Computed values

TaIr4Ge (I4/mmm, No. 139) by r2SCAN → cell volume V (Z = 4) 351.6 Å³, volume per atom 14.65 Å³
NbWSSe3 (P3m1, No. 156) by r2SCAN+D3(BJ) → cell volume V (6 atoms) 123.4 Å³, volume per atom 20.57 Å³
Pd2BC2 (I4/mmm) by PET-OMat-S (machine-learned potential) → cell volume V 113.2 Å³, number of formula units Z 2
bismuth indate (Pnma, No. 62) by PBE+D3 → cell volume V 285.7 Å³, number of formula units Z 4
SiGe (I-4m2, No. 119) by PET-OMat-S (machine-learned potential) → cell volume V 69.58 Å³, number of formula units Z 2
Sr3EuZr4O12 (Pm, No. 6) by r2SCAN → cell volume V (20 atoms) 276.8 Å³, volume per atom 13.84 Å³
In3PAsSb (P3m1, No. 156) by PBE → cell volume V 184.5 Å³, number of formula units Z 1
KAlO2 (Pbca) by r2SCAN+rVV10 → cell volume V (Z = 16) 900.5 Å³
CaWO4 (I41/a) by PBE → cell volume V 325.5 Å³, number of formula units Z 4, volume per atom 13.56 Å³
GaAlSb2 (P3m1, No. 156) by PBE+D3 → cell volume V 119.0 Å³, number of formula units Z 1
Fe3Co3Pd4 (P3m1, No. 156) by HSE06 → cell volume V (Z = 1) 137.1 Å³
Cu6PbO5 (I4mm) by MACE-MPA-0 (machine-learned potential) → cell volume V (24 atoms) 305.3 Å³
ZnGaAlO4 (P4_122, No. 91) by r2SCAN → cell volume V 274.4 Å³, number of formula units Z 4
Co2Ir (C2/m, No. 12) by r2SCAN → cell volume V (Z = 4) 145.9 Å³
TaV6Ir (Pm-3, No. 200) by r2SCAN → cell volume V 112.6 Å³, number of formula units Z 1, volume per atom 14.07 Å³
In2GaAs3 (P6_3mc, No. 186) by LDA → cell volume V 310.0 Å³, number of atoms in the cell 12
Mg2Pd3Sb (P-3m1) by r2SCAN+D3(BJ) → cell volume V 97.20 Å³, number of atoms in the cell 6, volume per atom 16.20 Å³
paramelaconite (Cu4O3) by PBEsol (remark: doubtful) → cell volume V 328.6 Å³, number of formula units Z 4, volume per atom 11.74 Å³
RbCl (P63/mmc) by PET-OMAD-S (machine-learned potential) → cell volume V 139.8 Å³, number of atoms in the cell 4
ScCo4Si2 (P42/mnm) by PBE → cell volume V (14 atoms) 174.6 Å³, volume per atom 12.47 Å³
C6H2CdN2O4 (P2_1/c, No. 14) by r2SCAN+rVV10 → cell volume V (60 atoms) 646.2 Å³, volume per atom 10.77 Å³
Nb2Mo2CN3 (P2/m, No. 10) by PBEsol → cell volume V (Z = 1) 81.96 Å³
Dy4Ni10Ga21 (C2/m, No. 12) by r2SCAN → cell volume V (Z = 2) 1053 Å³
PtSnO4 (I41md) by r2SCAN → cell volume V (Z = 4) 275.8 Å³
tantalum dioxide (P2_1/c, No. 14) by r2SCAN → cell volume V (12 atoms) 139.9 Å³
Fr2Tl2I3Br (Pm, No. 6) by r2SCAN → cell volume V 402.1 Å³, number of atoms in the cell 8
LaAu2GaSi (P4/nmm, No. 129) by PET-MAD-S 1.6 (machine-learned potential) → cell volume V 199.9 Å³, number of formula units Z 2, volume per atom 19.99 Å³
manganese(II) tetrafluoroborate (Pnma, No. 62) by r2SCAN+U → cell volume V 504.2 Å³, number of formula units Z 4, volume per atom 11.46 Å³
Fe9Ge (C2/m, No. 12) by PET-OMat-S (machine-learned potential) → cell volume V (Z = 2) 232.5 Å³
Sc2InBiO6 (Cm, No. 8) by LDA → cell volume V 244.8 Å³, number of atoms in the cell 20
K2NiMnCl6 (P4/m, No. 83) by r2SCAN+U → cell volume V (10 atoms) 235.6 Å³
Ti2YScO6 (P3m1, No. 156) by MACE-MPA-0 (machine-learned potential) → cell volume V (10 atoms) 110.7 Å³, volume per atom 11.07 Å³